Task: estimate the PBE result for InAu₃Rb₂ (Pmma, orthorhombic).
Answer: unit cell volume (12 atoms) 363.5 Å³

Q: What does r2SCAN give for In₆MgLa (P4/mmm, tetragonal)?
A: The unit cell volume (8 atoms) is 206.9 Å³ and the volume per atom is 25.86 Å³.

Task: estimate the r2SCAN+rVV10 result for RbCu2Br3 (Cmcm).
Answer: unit cell volume 650.2 Å³ and number of atoms in the cell 24

Q: What does PBEsol give for YHf2Ru3 (P4/mmm)?
A: The unit cell volume is 103.8 Å³ and the number of formula units Z is 1.

Task: estimate the PBEsol result for MnNi2Sb (P4/mmm) (remark: doubtful: it relaxed to a cell whose proportions differ from the given one's by over 8%).
Answer: unit cell volume (Z = 1) 52.45 Å³ and volume per atom 13.11 Å³

Task: estimate the r2SCAN result for U2CAs (R-3m).
Answer: unit cell volume (hexagonal axes, 12 atoms) 242.6 Å³

Q: What does r2SCAN give for InNdSrO₄ (Cmc2₁, orthorhombic)?
A: The unit cell volume (Z = 4) is 432.9 Å³.

Q: What does r2SCAN give for MgEu₃CaTe₅ (R3m, rhombohedral)?
A: The unit cell volume (hexagonal axes, Z = 3) is 989.7 Å³.

Task: estimate the HSE06 result for Al₂CaF₈ (C222, orthorhombic).
Answer: unit cell volume 331.5 Å³, number of atoms in the cell 22 and volume per atom 15.07 Å³

Task: estimate the HSE06 result for Sr2Ca2Sn3GeN4 (Pm).
Answer: unit cell volume 229.6 Å³ and number of formula units Z 1

Q: What does rSCAN give for fcc indium metal?
A: The unit cell volume is 104.7 Å³, the number of atoms in the cell is 4 and the volume per atom is 26.18 Å³.

Task: estimate the HSE06 result for TaNb2Si2 (P4/mbm).
Answer: unit cell volume 156.3 Å³ and number of atoms in the cell 10

Q: What does HSE06 give for AlAuTi (Cmcm, orthorhombic)?
A: The unit cell volume (Z = 4) is 194.3 Å³.

Q: What does PET-MAD-S 1.6 (machine-learned potential) give for ZnPb₃Se₂Te₂ (R3m, rhombohedral)?
A: The unit cell volume (hexagonal axes) is 732.1 Å³ and the number of formula units Z is 3.

Q: What does LDA give for AlNaSe₂ (C2, monoclinic)?
A: The unit cell volume (16 atoms) is 554.1 Å³.

Q: What does PET-OMat-S (machine-learned potential) give for Al₃Co₅Fe₄ (Imm2, orthorhombic)?
A: The unit cell volume (24 atoms) is 276.0 Å³ and the volume per atom is 11.50 Å³.